Simulation summary

Crystal & Space group & Case & Functional & Remark & Result \\
\hline
Sc₂SeS₂ (011) & Immm & outermost layer S, subsurface Sc, from the bulk band edges & HSE06 & - & surface ionization energy 6.5 eV \\
Sr₂Sb₂O₅ & Pnma & - & r2SCAN & - & vibrational free energy (50 K) 51 meV/atom; vibrational free energy (100 K) 49 meV/atom; vibrational free energy (200 K) 34 meV/atom; vibrational free energy (298 K) 11 meV/atom; vibrational free energy (600 K) -99 meV/atom; vibrational free energy (1000 K) -302 meV/atom \\
AlNi₂Mn & Fm3̄m & - & MACE-MPA-0 (machine-learned potential) & - & lowest optical phonon at the zone centre (negative if imaginary) 180.8 cm⁻¹ \\
YRuSi & Pnma & - & r2SCAN & - & rms displacement along one axis at 298 K (Y) 0.075 Å; rms displacement along one axis at 298 K (Ru) 0.069 Å; rms displacement along one axis at 298 K (Si) 0.075 Å \\
Al₃Ru₄Ti (101) & I4/mmm & outermost layer Al, subsurface Ru, Al, Ru and Al & r2SCAN & - & work function 4.6 eV \\
In₂RhRu & P4/mmm & - & r2SCAN & - & permittivity at 633 nm (ε1) 0.12; permittivity at 633 nm (ε2) 16 \\
TaCr₃Cu₂S₈ & Pmna & - & r2SCAN & - & formation energy -1.0 eV per atom \\
SrZn₂As₂O₈ & P2₁/c & substitutional fluorine on the oxygen site (F(O)), reduced coordinates (0.42, 0.21, 0.57), position 4e & HSE06 & - & transition level above valence band (+1/-1) 3.40 eV; transition level below conduction band (+1/-1) 1.68 eV \\
SrPd2As & Pnma & - & r2SCAN & - & resistivity times mean free path along worst axis 65.1 ×10⁻¹⁶ Ω m² \\
SnBa₂Te₃ (112̄0) & P3̄m1 & 11.9 Å thick film & HSE06 & - & calculated smallest direct gap 1.510 eV \\
InSb₂S₄Cl & C2/m & substitutional tin on the antimony site (Sn(Sb)), most favourable growth environment for this defect, position 4i, (x, y, z) = (0.45, 0, 0.22) & r²SCAN+rVV10 with HSE06 band edges & further charges may be stable & formation energy with Fermi level at valence band top (charge +1) -0.05 eV; formation energy with Fermi level at valence band top (charge 0) 0.69 eV; formation energy with Fermi level at valence band top (charge -1) 1.33 eV \\
V2W3C5 & Amm2 & - & HSEsol+SOC & - & density of states within about 0.2 eV of the Fermi level 0.466 states/eV per atom \\
Al₃Co₂Ni & P4/mmm & - & WC & - & formation energy -0.6 eV per atom \\
amorphous Nb2O5 & - & Ge on Nb's site & HSE06 & this method failed its lab check; a learned potential made the glass; the carrier often lies away from the defect & standard deviation over sites of the transition level above valence band (-1/-2) 0.15 eV; standard deviation over sites of the transition level above valence band (-2/-3) 0.48 eV \\
PaK₃Cl₇ & Cm & - & r²SCAN+rVV10 & - & electron density of states mass 15 m_e; effective density of conduction states at 300 K 1.5e+21 per cm³; distance to the next conduction band of its spin 0.00 eV; distance to the conduction bottom of the other spin 0.47 eV; hole density of states mass 21 m_e; effective density of valence states at 300 K 2.4e+21 per cm³ \\
Hg₃BeTe₃S & R3m & - & TPSS & doubtful: it includes the strain energy of another functional's geometry & formation energy -0.2 eV per atom \\
SnNiTe & Pmn2₁ & - & r2SCAN & - & absorption of a small sphere in water (400 to 700 nm) 11 μm²/μm³; absorption of a small sphere in water (700 to 1350 nm) 2.5 μm²/μm³ \\
CoVBaP₂ & I4̄m2 & under an applied pressure of 3 GPa & PBEsol+DMFT & - & calculated band gap 0.0 eV \\
K2MgSnTe4 & I-42m & - & WC & - & formation energy -0.7 eV per atom \\
Be₂SeS & I4̄2d & temperature: 300 K & r2SCAN & - & cubic forces at classical thermal displacements percent of harmonic 15; four phonon percent of heat carrying phonons scattering 3; tunnelling percent of conductivity 0.00 \\
YNiP & P63/mmc & - & r2SCAN & - & unscreened plasma energy of free electrons 3.68 eV; least unscreened plasma energy over polarisations 3.01 eV; lowest plasmon 17.35 eV; plasmonic quality −ε1/ε2 at 633 nm 0.10; sunlight absorbed by an opaque piece 54 %; daylight through a 10 nm film 45 % \\
ScY₃La & C2/c & - & r2SCAN & - & states at the Fermi level per eV per atom of its element (La 5d) 0.71; states at the Fermi level per eV per atom of its element (La 4f) 0.076; states at the Fermi level per eV per atom of its element (Y 4d) 0.76; states at the Fermi level per eV per atom of its element (Sc 3d) 0.81 \\
BaZnOTe & P63mc & - & r²SCAN+rVV10 shifted to the HSE06 gap & - & refractive index at long wavelengths 2.38; electronic permittivity 5.67; refractive index at 589 nm 2.55; birefringence at long wavelengths 0.290; birefringence at 589 nm 0.410; Abbe number 9.3 \\
ZrSiO4 & I41/amd & Al on Si's site next to Al on Si's site & PBE0 & - & binding energy (positive if they attract) (Al_Si(0) + Al_Si(0) → Al_Si–Al_Si(0)) 0.88 eV; binding energy (positive if they attract) (Al_Si(-1) + Al_Si(-1) → Al_Si–Al_Si(-2)) -0.23 eV \\